{"formula": "Ga6 O14 Sr5", "sg": "P21/c", "xc": "DFT-r2SCAN", "S_vib(50 K) [J/(mol K)]": 50, "S_vib(100 K) [J/(mol K)]": 165, "S_vib(200 K) [J/(mol K)]": 388, "S_vib(298 K) [J/(mol K)]": 568, "S_vib(600 K) [J/(mol K)]": 948, "S_vib(1000 K) [J/(mol K)]": 1252}
{"formula": "AgRhGeS4", "sg": "Imma", "xc": "DFT-r2SCAN", "S_vib(50 K) [J/(mol K)]": 16.8, "S_vib(100 K) [J/(mol K)]": 54.6, "S_vib(200 K) [J/(mol K)]": 130.9, "S_vib(298 K) [J/(mol K)]": 189.7, "S_vib(600 K) [J/(mol K)]": 303.8, "S_vib(1000 K) [J/(mol K)]": 391.3}